Computed values

crystal; space group; case; theory; result; observed
N₂OTi₂; No. 139; -; r2SCAN; "lowest optical phonon frequency at Γ (imaginary shown as negative) 208.5 1/cm; overall Grueneisen parameter (T = 300 K) 0.414; isobaric heat capacity at 300 K 88.10 J/(mol K); 298.15 K entropy 78.75 J/(mol K)"; -
Al₃Pd₅; No. 55; -; r2SCAN; "energy above hull (E_hull) 0.0 meV/atom; crystal binding energy relative to isolated atoms 4.76 eV atom⁻¹; density of states at the Fermi energy 0.35 per eV per atom; γ_bare 6.64 mJ/(mol K²); mass density 8.91 g/cm³"; density = 9.073 g/cm³ (X-ray)
Co₂CuNiSn₄; No. 12; with the lattice vectors of NiAu₂CuSn₄; PBEsol+DMFT; γ 21.928 mJ/(mol K²); -
Al₄CuPd₃; No. 123; -; r2SCAN; "energy above hull (E_hull) 27 meV/atom; crystal binding energy relative to isolated atoms 4.55 eV atom⁻¹; density of states at the Fermi energy 0.26 per eV per atom; γ_bare 4.96 mJ/(mol K²); mass density 7.33 g/cm³"; -
SrAl2Si2; P-3m1; -; r2SCAN; "50 K vibrational entropy 9.0 J/(mol K); 100 K vibrational entropy 35.5 J/(mol K); 200 K vibrational entropy 90.0 J/(mol K); 298 K vibrational entropy 132.0 J/(mol K); 600 K vibrational entropy 213.5 J/(mol K); 1000 K vibrational entropy 276.0 J/(mol K)"; -
Pt₅Ti₂V; No. 72; -; r2SCAN; "energy above hull (E_hull) 27 meV/atom; crystal binding energy relative to isolated atoms 6.19 eV atom⁻¹; density of states at the Fermi energy 0.64 per eV per atom; γ_bare 12.08 mJ/(mol K²); mass density 15.41 g/cm³; formation energy per atom including spin-orbit coupling -0.869 eV atom⁻¹"; -
AlCNbTi; No. 187; -; PBEsol+DMFT; γ 3.536 mJ/(mol K²); -
BaLi₂Ni₃; No. 191; -; PBEsol+DMFT; γ 10.386 mJ/(mol K²); -
orthorhombic BMn₂; -; -; r2SCAN; "molar heat capacity at constant volume at 50 K 3.3 J/(mol K); molar heat capacity at constant volume at 100 K 20.1 J/(mol K); molar heat capacity at constant volume at 200 K 46.2 J/(mol K); molar heat capacity at constant volume at 298 K 58.5 J/(mol K); molar heat capacity at constant volume at 600 K 69.9 J/(mol K); molar heat capacity at constant volume at 1000 K 72.9 J/(mol K)"; -
PrRhNiPbSb; P4/nmm; -; PBEsol+DMFT; γ 8.900 mJ/(mol K²); -
Cu₂PtSc; No. 139; -; r2SCAN, harmonic; "upper bound over lower bound of the lowest forbidden phonon frequency range (DFT-r2SCAN, 1 if there is none) 1.24; phonon zero-point energy computed with the r2SCAN functional 29.0 meV/atom; vibrational entropy S_vib at 298 K (r2SCAN) 139.2 J/(mol K)"; -
LaPd₄Sb₂; No. 136; -; r2SCAN; "energy above hull (E_hull) 24 meV/atom; crystal binding energy relative to isolated atoms 4.41 eV atom⁻¹; density of states at the Fermi energy 0.51 per eV per atom; γ_bare 8.40 mJ/(mol K²); mass density 9.59 g/cm³; formation energy per atom including spin-orbit coupling -0.773 eV atom⁻¹"; -
Hf₃NiS₆; No. 148; -; r2SCAN; "energy above hull (E_hull) 77 meV/atom; crystal binding energy relative to isolated atoms 5.69 eV atom⁻¹; density of states at the Fermi energy 0.29 per eV per atom; γ_bare 6.9 mJ/(mol K²); mass density 6.78 g/cm³; formation energy per atom including spin-orbit coupling -1.544 eV atom⁻¹"; -
TiPtSi; Pnma; -; PBEsol; "lowest optical phonon frequency at Γ (imaginary shown as negative) 78.76 1/cm; isotropically averaged linear thermal expansion coefficient (TEC) at 300 K 7.556 10⁻⁶/K; overall Grueneisen parameter (T = 300 K) 1.850; isobaric heat capacity at 300 K 67.02 J/(mol K); 298.15 K entropy 80.07 J/(mol K)"; -
CoNb₂Ti; No. 44; -; PBEsol+DMFT; γ 19.236 mJ/(mol K²); -
MgFe2P2; I4/mmm; -; r2SCAN; "energy above hull (E_hull) 76 meV/atom; crystal binding energy relative to isolated atoms 4.01 eV atom⁻¹; density of states at the Fermi energy 0.23 per eV per atom; γ_bare 2.70 mJ/(mol K²); mass density 5.10 g/cm³"; -